AlNiCoNb (space group F-43m, no. 216); SOGGA11; mL (most magnetic element) 0.025 μ_B
MnCo7 (space group P-6m2); DFT (LDA) (remark: doubtful); mL (most magnetic element) 0.028 μ_B; isotropic Poisson ratio (VRH) 0.266; polycrystalline P-wave velocity 6.771 km/s; S-wave velocity of the polycrystalline material 3.822 km/s; Debye temperature from elastic constants 590.1 K